Formula & Symmetry & System & Functional & Remark & Result \\
\hline
diamond cubic Si & Fd-3m & Ge on Si's site next to Sb on Si's site & HSE06 & - & complex binding energy for E$_F$ at the VBM (positive = bound) 0.02 eV; complex binding energy for E$_F$ at midgap (positive = bound) 0.02 eV; complex binding energy for E$_F$ at the CBM (positive = bound) 0.02 eV; complex binding energy for neutral defects (positive = bound) 0.02 eV \\
4H-SiC & - & oxygen interstitial neighboring carbon on the silicon site & HSE06 & C_Si–O_i(+1) can rearrange into a lower defect; C_Si–O_i can rearrange into a lower defect & complex binding energy for C$_\text{Si}^{×}$ + O$_\text{i}^{•}$ -> (C$_\text{Si}$–O$_\text{i}$)$^{•}$ (positive = bound) 1.68 eV \\
monoclinic ZrO2 & P21/c & La on Zr's site next to Sr on Zr's site & HSE06 & the host may rearrange around La_Zr–Sr_Zr(-1); the host may rearrange around Sr_Zr(0) & complex binding energy for La$_\text{Zr}$′ + Sr$_\text{Zr}^{×}$ -> (La$_\text{Zr}$–Sr$_\text{Zr}$)′ (positive = bound) 0.71 eV \\
wurtzite BeO & - & missing beryllium atom neighboring a missing beryllium atom & r2SCAN & v_Be–v_Be(-4) may not be converged; v_Be–v_Be can rearrange into a lower defect & complex binding energy for V$_\text{Be}$′′ + V$_\text{Be}$′′ -> (V$_\text{Be}$–V$_\text{Be}$)′′′′ (positive = bound) -2.24 eV \\
α-quartz GeO$_2$ & P3$_1$21, trigonal & germanium-site yttrium neighboring oxygen-site fluorine & PBE0 & the host may rearrange around F_O–Y_Ge(+2); Y_Ge can rearrange into a lower defect; the host may rearrange around Y_Ge(+1) & complex binding energy for F$_\text{O}^{•}$ + Y$_\text{Ge}^{•}$ -> (F$_\text{O}$–Y$_\text{Ge}$)$^{••}$ (positive = bound) 0.91 eV \\
c-In$_2$O$_3$ & - & missing oxygen atom neighboring a missing oxygen atom & r2SCAN & - & complex binding energy for V$_\text{O}^{••}$ + V$_\text{O}^{••}$ -> (V$_\text{O}$–V$_\text{O}$)$^{••••}$ (positive = bound) -1.21 eV; complex binding energy for V$_\text{O}^{•}$ + V$_\text{O}^{•}$ -> (V$_\text{O}$–V$_\text{O}$)$^{••}$ (positive = bound) 0.71 eV \\
zinc-blende SiGe & F-43m & B on Si's site next to interstitial F, an ordered alloy & HSE06 & B_Si–F_i(0) can rearrange into a lower defect; B_Si–F_i can rearrange into a lower defect; B_Si(-1) can rearrange into a lower defect; F_i(+1) can rearrange into a lower defect; F_i can rearrange into a lower defect & complex binding energy for B$_\text{Si}$′ + F$_\text{i}^{•}$ -> (B$_\text{Si}$–F$_\text{i}$)$^{×}$ (positive = bound) 0.51 eV \\
wurtzite GaN & P63mc & In on Ga's site next to interstitial F & r2SCAN & In_Ga–F_i(+1) is lower with its parts further apart; In_Ga–F_i can rearrange into a lower defect; the host may rearrange around In_Ga–F_i(+1); F_i can rearrange into a lower defect & complex binding energy for In$_\text{Ga}^{×}$ + F$_\text{i}^{•}$ -> (In$_\text{Ga}$–F$_\text{i}$)$^{•}$ (positive = bound) -0.09 eV \\
tetragonal rutile SnO$_2$ & - & missing tin atom neighboring tin-site antimony & HSE06 & Sb_Sn–v_Sn(+1) can rearrange into a lower defect; the host may rearrange around Sb_Sn–v_Sn(+1); Sb_Sn–v_Sn can rearrange into a lower defect; v_Sn(0) can rearrange into a lower defect; the host may rearrange around v_Sn(0); v_Sn can rearrange into a lower defect & complex binding energy for Sb$_\text{Sn}^{•}$ + V$_\text{Sn}^{×}$ -> (Sb$_\text{Sn}$–V$_\text{Sn}$)$^{•}$ (positive = bound) 0.61 eV \\
wurtzite AlN & - & hydrogen interstitial neighboring aluminum-site zinc & PBE0 & - & complex binding energy for Zn$_\text{Al}^{×}$ + H$_\text{i}^{•}$ -> (Zn$_\text{Al}$–H$_\text{i}$)$^{•}$ (positive = bound) 0.47 eV; complex binding energy for Zn$_\text{Al}$′ + H$_\text{i}^{•}$ -> (Zn$_\text{Al}$–H$_\text{i}$)$^{×}$ (positive = bound) 1.29 eV; complex binding energy for Zn$_\text{Al}$′ + H$_\text{i}$′ -> (Zn$_\text{Al}$–H$_\text{i}$)′′ (positive = bound) -0.40 eV \\
cuprite Cu$_2$O & - & copper-site sodium neighboring oxygen-site nitrogen & HSE06 & - & complex binding energy for E$_F$ at the VBM (positive = bound) -0.38 eV; complex binding energy for E$_F$ at midgap (positive = bound) -0.73 eV; complex binding energy for E$_F$ at the CBM (positive = bound) -0.89 eV; complex binding energy for neutral defects (positive = bound) -0.33 eV \\
Si$_2$N$_2$O & Cmc2$_1$, orthorhombic & missing oxygen atom neighboring nitrogen on the oxygen site & r2SCAN & - & complex binding energy for N$_\text{O}^{×}$ + V$_\text{O}^{••}$ -> (N$_\text{O}$–V$_\text{O}$)$^{••}$ (positive = bound) 0.08 eV; complex binding energy for N$_\text{O}^{×}$ + V$_\text{O}^{•}$ -> (N$_\text{O}$–V$_\text{O}$)$^{•}$ (positive = bound) 0.71 eV; complex binding energy for N$_\text{O}^{×}$ + V$_\text{O}^{×}$ -> (N$_\text{O}$–V$_\text{O}$)$^{×}$ (positive = bound) 0.00 eV; complex binding energy for N$_\text{O}$′ + V$_\text{O}^{×}$ -> (N$_\text{O}$–V$_\text{O}$)′ (positive = bound) 0.03 eV; complex binding energy for N$_\text{O}$′ + V$_\text{O}$′ -> (N$_\text{O}$–V$_\text{O}$)′′ (positive = bound) -0.46 eV \\
zircon-type ZrSiO$_4$ & - & hydrogen interstitial neighboring a missing silicon atom & r2SCAN & the host may rearrange around v_Si–H_i(+1); v_Si(0) can rearrange into a lower defect; the host may rearrange around v_Si(0); v_Si can rearrange into a lower defect & complex binding energy for V$_\text{Si}^{×}$ + H$_\text{i}^{•}$ -> (V$_\text{Si}$–H$_\text{i}$)$^{•}$ (positive = bound) 2.14 eV \\
α-Al$_2$O$_3$ & R-3c, rhombohedral & aluminum-site carbon neighboring aluminum-site carbon & HSE06 & C_Al–C_Al(-6) may not be converged; the host may rearrange around C_Al(-3) & complex binding energy for E$_F$ at the CBM (positive = bound) 3.03 eV \\
ZB InP & - & indium-site magnesium neighboring indium-site beryllium & HSE06 & - & complex binding energy for Be$_\text{In}$′ + Mg$_\text{In}$′ + 2 h⁺ -> (Be$_\text{In}$–Mg$_\text{In}$)$^{×}$ (positive = bound) 0.31 eV; complex binding energy for Be$_\text{In}$′ + Mg$_\text{In}$′ -> (Be$_\text{In}$–Mg$_\text{In}$)′′ (positive = bound) -0.29 eV \\
m-HfO$_2$ & - & hafnium-site tungsten neighboring hafnium-site calcium & r2SCAN & the host may rearrange around Ca_Hf–W_Hf(+2); the host may rearrange around Ca_Hf(0) & complex binding energy for Ca$_\text{Hf}^{×}$ + W$_\text{Hf}^{••}$ -> (Ca$_\text{Hf}$–W$_\text{Hf}$)$^{••}$ (positive = bound) 0.20 eV \\